1. Cs2LiYBr6 (space group Fm-3m): DFT (r2SCAN) high-frequency dielectric constant ε_∞ 3.17
2. Sb1 Sc1 Sr1 (space group I4/mmm), face: (0 0 1): a learned potential, on slabs that it relaxed and DFT didn't area-weighted surface energy of the Wulff shape (MLIP-relaxed slabs, no DFT relaxation) 0.70 J m-2, Wulff area fraction of the main facet family from slabs relaxed with a machine-learning potential but not with DFT 41 %, Wulff shape flatness (MLIP-relaxed slabs, no DFT relaxation) 1.77, Wulff shape elongation (MLIP-relaxed slabs, no DFT relaxation) 1, ECS sphericity from MLFF-relaxed slabs without DFT relaxation 0.87, Wulff area fraction of {001} from slabs relaxed with a machine-learned potential and not with DFT 41 %
3. Mg5 Se6 Zn1 (space group Cmmm): MACE-MPA-0 (machine-learned potential) volume 20.6 Å³/atom
4. B2 Mg1 Ni2 O6 (space group P2/m): r²SCAN+U net magnetic moment μ 0.00 μB per atom